Computed values

crystal & symmetry & theory & remark & result \\
\hline
monoclinic Mg$_{23}$SnMo$_8$N$_{32}$ & Cm & r2SCANh & - & net magnetic moment 0.00 μB/formula unit \\
tetragonal V$_9$Cr$_3$Ni$_4$ & P4$_2$/mmc & r2SCAN & - & total spin moment 0.00 μB/formula unit \\
cubic Co$_2$AgSn & Fm$\bar{3}$m & LAK & not the ground state; doubtful: the cell isn't fully relaxed & total spin moment 3.56 μB/formula unit \\
cubic WB & P2$_1$3 & PBE & - & net magnetic moment 0.00 μB per formula unit \\
Sr2K2NiO2Te2 & I4/mmm & rev-vdW-DF2+SOC & not the ground state & net moment per formula unit 1.34 μB \\
tetragonal Ti$_5$VZn$_4$ & P4/mmm & r2SCAN & - & net magnetisation per formula unit 0.00 μB \\
tetragonal Mn$_6$IrNi & P4/mmm & PBE & another spin order may be lower & magnetic moment per formula unit 1.07 μB \\
trigonal Rb$_2$MnBr$_6$ & P$\bar{3}$m1 & r2SCAN+U & - & magnetic moment per formula unit 0.00 μB \\
Ge2SeS & R3m & rev-vdW-DF2 & - & magnetic moment 0.00 μB/formula unit \\
rhombohedral ScNb$_2$N$_3$ & R$\bar{3}$m & r2SCAN & - & net magnetisation per formula unit 0.00 μB \\
monoclinic Co$_3$GaGe$_3$ & C2 & r2SCAN & - & magnetic moment 0.00 μB per formula unit \\
rhombohedral KTaTe$_2$ & R$\bar{3}$m & r2SCAN & - & magnetic moment 0.00 μB per formula unit \\
rhombohedral TlCrS$_2$ & R3m & r2SCAN & the magnetic order is undecided & net magnetic moment 3.0 μB per formula unit \\
tetragonal NiCuZn$_2$ & I4/mmm & r2SCAN & - & total spin moment per formula unit 0.00 μB \\
B$_4$W$_4$Zn & Immm & PBE & - & magnetic moment 0.00 μB/formula unit \\
weberite-type Ag$_2$ZnFeF$_7$ & - & r2SCAN+U & - & total spin moment per formula unit 0.00 μB \\